## beta-AlLi₅O₄
HSE results
computed band-gap energy: 6.78 eV

## Pb2FeRuO6 (R3)
HSE results
computed band-gap energy: 1.77 eV

## CaP₂Th (R3̄m)
r2SCAN+rVV10 results
computed band-gap energy: 0.66 eV

## AuCa₂In (P4/mmm)
LDA (VWN) results
computed band-gap energy: 0.00 eV

## ILaO₄Y₂ (P4/mmm), using the LaBi₂O₄I cell parameters
evGW@r2SCAN results
computed band-gap energy: 3.75 eV

## Rh(NH3)3Cl3 (P21/m)
HSE results
computed band-gap energy: 4.36 eV

## 1T-PtS2 (P-3m1)
rVV10 results
computed band-gap energy: 0.32 eV
measured: band gap = 0.95 eV

## MgO₄SnZn₂ (Cm), (010) facet, 5.0 Å thick
SG4 results
computed band-gap energy: 2.08 eV

## NiYZn₄ (P6̄m2)
WC results
computed band-gap energy: 0.00 eV

## SrLu2O4 (Fd-3m)
HSE results
computed band-gap energy: 4.91 eV

## IrV₇ (I4/mmm)
r2SCAN+rVV10 results
computed band-gap energy: 0.00 eV

## CHf₂Sb (P6₃/mmc)
GGA-PBEsol results
computed band-gap energy: 0.00 eV

## Ba₇S₅Sb (Cmcm)
HSE results
computed band-gap energy: 0.00 eV

## InAsF6 (R-3), start: r²SCAN
GW (G0W0 from r2SCAN) results
computed band-gap energy: 7.24 eV

## C₇H₉NO₆S (P1̄), at 1.5 GPa
LMBJ results
computed band-gap energy: 3.58 eV

## C₂H₁₀BGa (P2₁2₁2₁)
HSE results
computed band-gap energy: 6.62 eV

## Al₂AmO₆Pu (Cm)
r²SCAN results
computed band-gap energy: 0.00 eV

## Cl₅In₂V (Imm2)
r2SCAN+U+rVV10 results
computed band-gap energy: 1.01 eV

## InRu₃Y₄ (P4/mmm)
HSE12s results
computed band-gap energy: 0.00 eV

## Rb₃Te₆TlU₂ (C2/m)
HSE results
computed band-gap energy: 1.17 eV

## ZnGaAlAs2Se (Pmn21)
HSE results
computed band-gap energy: 1.87 eV

## KSi (P4̄3n)
HSE results
computed band-gap energy: 1.82 eV

## Al₂CuYZn (I4mm)
r2SCAN+SOC results
computed band-gap energy: 0.00 eV

## Ca₂O₃Zn (Cc)
evGW0@r2SCAN results
computed band-gap energy: 4.58 eV

## Cs3Ce2ScS6 (C2/m)
HSE results
computed band-gap energy: 2.67 eV

## NiMnCl4 (P2/m)
r2SCAN+U+rVV10 results
computed band-gap energy: 2.56 eV

## Li2GeSSe2 (Imm2)
TPSS results
computed band-gap energy: 0.48 eV

## EuPd₂Pt₃ (P6/mmm)
r²SCAN results
computed band-gap energy: 0.00 eV

## In₂MgS₄ (P1̄)
r2SCAN+rVV10 results
computed band-gap energy: 2.13 eV

## scheelite-type O₄SrW
DD-r2SCANH results
computed band-gap energy: 7.71 eV

## C10H7F2MnO2 (P-1)
HSE results
computed band-gap energy: 4.68 eV

## Ca2NiSbO6 (P-1)
HSE results
computed band-gap energy: 1.71 eV